First-principles data

We ran r2SCAN+rVV10 with HSE06 band edges on P63/mmc Ti(0001) on I4/mmm Tb2O2Te(103) (remark: this method failed a lab check: a barrier's change between two metals on one substrate; 4f levels left out) and found that its n-type Schottky barrier height is 0.118 eV and its p-type Schottky barrier height is 1.65 eV.
When tetragonal PtTe [P42/mmc] is calculated with r2SCAN+rVV10, the imaginary dielectric function ε2 (interband only) at 0.5 eV is 0.00, the imaginary dielectric function ε2 (interband only) at 0.75 eV is 0.49, the imaginary dielectric function ε2 (interband only) at 1 eV is 1.7, the imaginary dielectric function ε2 (interband only) at 1.25 eV is 5.4, the imaginary dielectric function ε2 (interband only) at 1.5 eV is 7.3 and the imaginary dielectric function ε2 (interband only) at 2 eV is 14.
We ran r2SCAN+U on cubic K2AgCuF6 [Fm-3m] and found that its E_hull is 19 meV/atom and its calculated density is 4.13 g cm⁻³.
We ran rMS-RPBEl on tetragonal Hf8NiPd [P4/mmm] (+2% strain applied along the [110] axis) and found that its density of states within about 0.2 eV of the Fermi energy is 0.994 states/eV per atom.
When a titanium dopant on a tantalum site in orthorhombic Sr4RhTaO8 [Cmmm] (at the allowed chemical potentials that minimize its formation energy) is calculated with r2SCAN with HSE06 band edges (remark: further charges may be stable), the E_form at the VBM (q = -1) is 0.72 eV and the E_form at the VBM (q = -2) is 4.74 eV.
When Wadsley–Roth Nb12WO33 is calculated with r2SCAN, the high-frequency dielectric constant ε∞ is 5.08, the lattice contribution to the static dielectric constant is 38.3, the refractive index is 2.25, the refractive index anisotropy (Δn) is 0.031, the below-gap reflectance is 0.148 and the electronic part of the polarisability (αel) is 87.8 Å³ per formula unit.
We ran HSE06 with spin–orbit coupling on Ge/Zn0.3125Cd0.6875S on Ge(110) (remark: this method failed a lab check: barrier for electrons) and found that its conduction band step from Ge to Zn0.3125Cd0.6875S is -0.317 eV.
We ran r2SCAN+U on triclinic GdVO3 [P-1] and found that its V quadrupolar coupling magnitude is 8.56 MHz and its highest ν_NQR(V) is 1.83 MHz.
When orthorhombic Ba2PdAuIn4 [Amm2] is calculated with r2SCAN, the Bader partial charge averaged over Ba sites is 1.24 e, the Bader partial charge averaged over Pd sites is -0.98 e, the Bader partial charge averaged over Au sites is -1.20 e and the Bader partial charge averaged over In sites is -0.08 e.
When rhombohedral BaNi4As2 [R-3m] is calculated with r2SCAN, the compression modulus is 108 GPa.
When rhombohedral LaNiCu2 [R3m] is calculated with r2SCAN, the density of electronic states at εF is 0.50 per eV per atom.
We ran r2SCAN on Hf4C3P [R-3m] and found that its heat of formation is -1.15 eV/atom.
We ran r2SCAN+rVV10 on orthorhombic Li3I2Br [Cmc21] and found that its calculated density is 3.34 g cm⁻³, its energy above the lowest-energy combination of other phases is 8 meV/atom and its atomization energy per atom is 3.02 eV/atom.
We ran r2SCAN on monoclinic Na3CrNp2N6 [C2/m] and found that its effective density of states in the valence band at room temperature is 6.7e+19 cm^-3, its separation of the two highest valence bands in the VBM spin channel is 0.26 eV and its energy offset to the valence-band maximum of the other spin channel is 0.55 eV.
We ran r2SCAN+U on rhombohedral MnOF [R-3m] and found that its density of states effective mass for electrons is 2.0 m_0, its effective density of states in the conduction band at room temperature is 7e+19 cm^-3, its energy offset of the next same-spin conduction band is 2.99 eV, its hole effective mass mh* is 2.2 m_0, its density of states effective mass of holes is 5.1 m_0 and its effective density of states in the valence band at room temperature is 2.9e+20 cm^-3.
When Li4NBr [R-3m] is calculated with PBEsol, the isotropic shear modulus μ (Hill approximation) is 28.40 GPa, the Young's modulus (Voigt–Reuss–Hill average) is 69.04 GPa, the elastic stiffness c11 is 84.99 GPa, the elastic stiffness c12 is 28.13 GPa and the elastic stiffness c13 is 16.59 GPa.